Calculated properties

* Cr3Co [Pm-3n], -1.6% uniaxial strain along [001]: HSEsol net magnetic moment 0.74 μB/atom
* CaNi3 [R-3m]: DFT (r2SCAN) elastic constant (C11) 183 GPa, elastic constant (C12) 85.9 GPa, elastic constant (C13) 73.6 GPa, elastic constant (C33) 214 GPa, elastic constant (C44) 55.7 GPa, elastic constant (C14) 10.4 GPa
* Mg4HgS5 [R3m]: r²SCAN+U, scaled to measurement energy of Mn²⁺'s emission from r2SCAN+U 2.27 eV
* 1T-SnSe2, at 2 GPa: rVV10 lowest optical phonon at the zone centre (negative if imaginary) 128.9 cm⁻¹
* AgMg2InS4 [I-42m], Mg vacancy defect: hybrid DFT (HSE06) (remark: further charges may be stable) transition level above valence band (-1/-2) 1.21 eV, transition level below conduction band (-1/-2) 1.60 eV
* ceria (CeO2), Ce-site Tm: r²SCAN with HSE06 band edges (remark: further charges may be stable; 4f levels left out) transition level above valence band (+2/+1) 0.89 eV, transition level below conduction band (+2/+1) 2.63 eV, transition level above valence band (+1/-1) 0.97 eV, transition level below conduction band (+1/-1) 2.54 eV
* SrNbO3 (100) deposited on UO3 (110), lattice match 2: r²SCAN+rVV10 (remark: this method failed a lab check: work of separation) work of separation 2.93 J/m²
* Si2N2O (110) deposited on TaC (100): r²SCAN+rVV10 (remark: an idealized interface; this method failed its lab check) inverse interface capacitance with frozen ions -1.6 m²/F, added equivalent oxide thickness with frozen ions -0.6 Å